{"formula": "Ca2MgY", "sg": "P4mm", "xc": "PBEsol", "unit cell volume [Å³]": 132.4, "number of formula units Z": 1, "volume per atom [Å³]": 33.11}
{"formula": "Zr2Be17", "sg": "R-3m", "xc": "r2SCAN", "cell volume (hexagonal axes, 57 atoms) [Å³]": 536.4}
{"formula": "Cs3Fe4O16P4", "sg": "P1", "xc": "r2SCAN", "unit cell volume [Å³]": 463.0, "number of atoms in the cell": 27}
{"formula": "HfLi2N6Zr3", "sg": "Cm", "xc": "PET-OMat-S (machine-learned potential)", "unit cell volume [Å³]": 284.9, "number of formula units Z": 2}
{"formula": "O3SbTl", "sg": "Fd-3m", "xc": "r2SCAN+rVV10", "cell volume V (80 atoms) [Å³]": 1182}
{"formula": "CdMg3", "sg": "P63/mmc", "xc": "HSE06+D3", "cell volume (8 atoms) [Å³]": 162.3}
{"formula": "Al5Cu3Pt2", "sg": "P4/mmm", "xc": "MACE-MPA-0 (machine-learned potential)", "cell volume [Å³]": 138.1, "number of atoms in the cell": 10, "volume per atom [Å³]": 13.81}
{"formula": "Ga8N5P3", "sg": "P3m1", "xc": "PBE", "unit cell volume (16 atoms) [Å³]": 238.0, "volume per atom [Å³]": 14.87}
{"formula": "W2Mo2S5Se3", "sg": "Cm", "xc": "PBE+D3(BJ)", "volume of the unit cell [Å³]": 438.3, "number of formula units Z": 2}
{"formula": "Cd3S7Zn4", "sg": "R3m", "xc": "HSE06", "unit-cell volume (hexagonal axes) [Å³]": 934.3, "number of atoms in the cell": 42, "volume per atom [Å³]": 22.25}
{"formula": "Cl4CuRb2", "sg": "Cmce", "xc": "SevenNet-0 (machine-learned potential)", "volume of the unit cell [Å³]": 832.4, "number of atoms in the cell": 28, "volume per atom [Å³]": 29.73}
{"formula": "AsKTe3Zn", "sg": "P21/m", "xc": "r2SCAN+rVV10", "cell volume V (Z = 2) [Å³]": 380.3}
{"formula": "Hf3N4Na", "sg": "P63/mmc", "xc": "r2SCAN", "conventional cell volume [Å³]": 396.5, "number of atoms in the cell": 32}
{"formula": "ClGaS", "sg": "P3c1", "xc": "r2SCAN+D4", "unit cell volume [Å³]": 1020, "number of atoms in the cell": 42, "volume per atom [Å³]": 24.29}
{"formula": "K2O", "sg": "P42/mnm", "xc": "PBE", "volume of the unit cell [Å³]": 160.8, "number of formula units Z": 2, "volume per atom [Å³]": 26.80}
{"formula": "MoCoSi", "sg": "Pnma", "xc": "r2SCAN", "unit cell volume [Å³]": 148.5, "number of atoms in the cell": 12}
{"formula": "BiMn2O6", "sg": "P-31m", "xc": "r2SCAN", "volume of the unit cell [Å³]": 100.1, "number of formula units Z": 1, "volume per atom [Å³]": 11.12}
{"formula": "IrV5", "sg": "Cmmm", "xc": "PBEsol", "unit-cell volume [Å³]": 155.9, "number of atoms in the cell": 12}
{"formula": "LuS2Sc", "sg": "P4/mmm", "xc": "r2SCAN", "conventional cell volume (Z = 1) [Å³]": 74.28}
{"formula": "Ag2Cs3I", "sg": "P4/mmm", "xc": "MACE-MPA-0+D3(BJ) (machine-learned potential)", "cell volume V [Å³]": 262.5, "number of atoms in the cell": 6}
{"formula": "Al5N2P3", "sg": "R3m", "xc": "PET-OMat-S (machine-learned potential)", "unit cell volume (hexagonal axes) [Å³]": 492.0, "number of formula units Z": 3}
{"formula": "PbSn3Te2Se2", "sg": "Cmmm", "xc": "optB88-vdW", "cell volume V (Z = 2) [Å³]": 497.5}
{"formula": "Au2Si", "sg": "Fm-3m", "xc": "PBEsol", "unit cell volume [Å³]": 210.5, "number of formula units Z": 4}
{"formula": "PtCd3", "sg": "C2/m", "xc": "r2SCAN+SOC", "unit cell volume [Å³]": 149.8, "number of atoms in the cell": 8, "volume per atom [Å³]": 18.73}